monoclinic Ca1 In6 Pt3 (P21/m) by DFT-r2SCAN → volume 21.9 Å³ per atom
monoclinic Am1 F7 K3 (Cm) by DFT-HSE06 → calculated least direct gap 3.56 eV
cubic Al1 Mg1 Rh1 Ti1 (F-43m) by GLLB-SC (remark: doubtful) → hole mass (harmonic mean over directions) 1.090 m_e
orthorhombic lithium indium disulfide, electrons in the conduction band by r2SCAN + SOC → highest power factor over relaxation time (300 K) 2.3 ×10¹⁰ W/(m K² s), highest power factor over relaxation time (600 K) 6.2 ×10¹⁰ W/(m K² s), highest power factor over relaxation time (900 K) 11 ×10¹⁰ W/(m K² s)
tetragonal Ag1 As1 Cu1 O4 (I-4), +1.5% shear, axes [100] and [001] by SevenNet-0 (machine-learned potential) → lowest optical phonon at the zone centre (negative if imaginary) 20.48 cm⁻¹
rhombohedral P2 S6 Sc1 (R3) by r2SCAN+rVV10 (remark: metallic, and in good metals electrons carry most of the heat) → bulk over shear modulus 2.13, longitudinal sound speed 3.84 km/s, transverse sound speed 2.07 km/s, mean sound speed 2.31 km/s, Debye temperature 243 K, minimum lattice thermal conductivity 0.55 W/(m K)
monoclinic K3 Sb2 Sc1 Se6 (C2/m) by r2SCAN + SOC → valence spin splitting 0.00 meV, valence spin splitting coefficient α 0.00 eV Å, conduction spin splitting 0.00 meV, conduction spin splitting coefficient α 0.00 eV Å
rhombohedral Co8 Cu1 Y3 (R3m) by DFT-r2SCAN → density 7.60 g/cm³
chalcopyrite MgSnP2 by r2SCANh → calculated band gap 2.29 eV
orthorhombic dicalcium stannate (Ca2SnO4) (Pbam), C substitutional on O (5-fold site), 1/32 substitution by DFT-PBEsol → substitution energy 8.93 eV
monoclinic F7 Ge1 In1 (P21) by DFT-r2SCAN (remark: signs depend on the cell's orientation) → ions' part of the Pockels coefficient (r61) -0.35 pm/V, ions' part of the Pockels coefficient (r32) 0.23 pm/V, ions' part of the Pockels coefficient (r41) -0.07 pm/V, ions' part of the Pockels coefficient (r12) 0.15 pm/V, ions' part of the Pockels coefficient (r63) 0.12 pm/V, ions' part of the Pockels coefficient (r52) 0.02 pm/V
BaSiO3 (R-3m), +1.2% biaxial strain in the (11-20) plane by DFT-HSE06 → calculated band gap 5.14 eV
monoclinic F1 Li4 O4 V1 (Cc) by DFT-r2SCAN → distance to the next valence band 0.00 eV
tetragonal Mg2 Pt2 Y1 (I4/mmm) by DFT-r2SCAN → shear modulus 22.1 GPa, Young's modulus 61.6 GPa, Poisson ratio 0.40, density 8.84 g/cm³, hydrostatic bulk modulus 97.9 GPa, universal anisotropy index 1.2
orthorhombic Cr1 Mn6 Ti5 (Immm), at 5 gigapascals by DFT-r2SCAN → longest distance from Mn to its first shell of neighbours 3.035 Å, change in volume -2.261 %
orthorhombic Ge1 P1 Te1 (Pnna) by r2SCAN+rVV10 → energy above hull 45 meV/atom, cohesive energy 3.37 eV/atom, density 4.43 g/cm³, formation energy with spin-orbit coupling 0.001 eV/atom